When Ti₂Er₂O₅S₂ [I4/mmm] is calculated with r²SCAN, the E(VB) − E(VB−1) is 0.00 eV.
We ran r2SCAN+rVV10 on GeAs₄Te₇ [P3̄m1] and found that its E(VB) − E(VB−1) is 0.23 eV.
When K4Au3I [R-3m] is calculated with r²SCAN, the E(VB) − E(VB−1) is 1.92 eV.
When ZnAg₂RbF₅ [Immm] is calculated with r²SCAN, the E(VB) − E(VB−1) is 0.16 eV.
When K2CaMgH6 [Fm-3m] is calculated with r²SCAN, the E(VB) − E(VB−1) is 0.00 eV.
When AgAlSnS4 [Imma] is calculated with r²SCAN, the E(VB) − E(VB−1) is 0.00 eV.
We ran r2SCAN+rVV10 on KBr₂Cl [Cm] and found that its E(VB) − E(VB−1) is 0.05 eV.
When KErS2 [R-3m] is calculated with r2SCAN+rVV10, the E(VB) − E(VB−1) is 0.00 eV.
We ran r2SCAN+rVV10 on C₁₃H₁₀BrN₃O [P1̄] and found that its E(VB) − E(VB−1) is 0.00 eV.
We ran r²SCAN on Ti₂La₆O₅S₈ [P2₁/m] and found that its E(VB) − E(VB−1) is 0.06 eV.
When NpNa₂Rb₃O₆ [C2/m] is calculated with r²SCAN, the E(VB) − E(VB−1) is 0.00 eV.
We ran r²SCAN on Ta2RhIrGe2 [Pm] and found that its E(VB) − E(VB−1) is 0.00 eV.
When TcFrO₄ [I4₁/amd] is calculated with r²SCAN, the E(VB) − E(VB−1) is 0.00 eV.
When C₁₂H₅Cl₅ [P1̄] is calculated with r2SCAN+rVV10, the E(VB) − E(VB−1) is 0.03 eV.
We ran r2SCAN+rVV10 on CsAgBeCl4 [P21/m] and found that its E(VB) − E(VB−1) is 0.00 eV.
We ran r2SCAN+rVV10 on CsSrAsSe4 [P21/m] and found that its E(VB) − E(VB−1) is 0.00 eV.